Simulation summary

Compound, Symmetry, Functional, Result
MgHfNi2Bi2, I-42d, r2SCAN+SOC, spin splitting ΔE_VB 86 meV; spin-splitting coefficient α_VB 0.93 eV Å; energy separation of the spin-split conduction bands 15 meV
Li2MgCdCl6, R3, r2SCAN+SOC, spin splitting ΔE_VB 21 meV; energy separation of the spin-split conduction bands 0.00 meV
Ga2I3 (gallium iodide), "P21/c, #14", r2SCAN+SOC, spin splitting ΔE_VB 0.00 meV; spin-splitting coefficient α_VB 0.00 eV Å; energy separation of the spin-split conduction bands 0.00 meV; CB spin-splitting coefficient α 0.00 eV Å
KSeBr3, P21/m, r2SCAN+SOC, spin splitting ΔE_VB 0.00 meV; spin-splitting coefficient α_VB 0.00 eV Å; conduction-band spin-orbit splitting Δ_SO 0.10 eV; energy separation of the spin-split conduction bands 0.00 meV; CB spin-splitting coefficient α 0.00 eV Å
epsilon-Zn(OH)2, -, r2SCAN+SOC, spin splitting ΔE_VB 0.00 meV; energy separation of the spin-split conduction bands 0.00 meV
CrW2TeO12, "P1, #1", r2SCAN+SOC, spin splitting ΔE_VB 0.00 meV; energy separation of the spin-split conduction bands 38 meV; CB spin-splitting coefficient α 0.16 eV Å
PbLa2Cl8 (lead lanthanum chloride), "C2/m, #12", r2SCAN+SOC, spin splitting ΔE_VB 0.00 meV; spin-splitting coefficient α_VB 0.00 eV Å; energy separation of the spin-split conduction bands 0.00 meV; CB spin-splitting coefficient α 0.00 eV Å
Tl3SbS4, "P-1, #2", r2SCAN+SOC, spin splitting ΔE_VB 0.00 meV; spin-splitting coefficient α_VB 0.00 eV Å; energy separation of the spin-split conduction bands 0.00 meV; CB spin-splitting coefficient α 0.00 eV Å
Cs2RbGe2Br7, "C2/m, #12", r2SCAN+SOC, spin splitting ΔE_VB 0.00 meV; spin-splitting coefficient α_VB 0.00 eV Å; energy separation of the spin-split conduction bands 0.00 meV; CB spin-splitting coefficient α 0.00 eV Å
MgZnSi2P4, I-4, r2SCAN+SOC, spin splitting ΔE_VB 0.00 meV; spin-splitting coefficient α_VB 0.06 eV Å; energy separation of the spin-split conduction bands 0.00 meV
RaY2F8, C2/m, r2SCAN+SOC, spin splitting ΔE_VB 0.00 meV; spin-splitting coefficient α_VB 0.00 eV Å; energy separation of the spin-split conduction bands 0.00 meV; CB spin-splitting coefficient α 0.00 eV Å
Cs2Sn2O3 (cesium tin oxide), "I213, #199", r2SCAN+SOC, spin splitting ΔE_VB 0.00 meV; energy separation of the spin-split conduction bands 30 meV; CB spin-splitting coefficient α 0.49 eV Å
Ce4Y2O11 (cerium yttrium oxide), "P-4m2, #115", r2SCAN+SOC, spin splitting ΔE_VB 0.00 meV; energy separation of the spin-split conduction bands 1 meV
SrPb2O2Br2, "C2/m, #12", r2SCAN+SOC, spin splitting ΔE_VB 0.00 meV; spin-splitting coefficient α_VB 0.00 eV Å; energy separation of the spin-split conduction bands 0.00 meV; CB spin-splitting coefficient α 0.00 eV Å
Cs3Cu2I5, Pnma, r2SCAN+SOC, spin splitting ΔE_VB 0.00 meV; spin-splitting coefficient α_VB 0.00 eV Å; energy separation of the spin-split conduction bands 0.00 meV; CB spin-splitting coefficient α 0.00 eV Å
ZnTeO3, Pnma, r2SCAN+SOC, spin splitting ΔE_VB 0.00 meV; spin-splitting coefficient α_VB 0.00 eV Å; energy separation of the spin-split conduction bands 0.00 meV; CB spin-splitting coefficient α 0.00 eV Å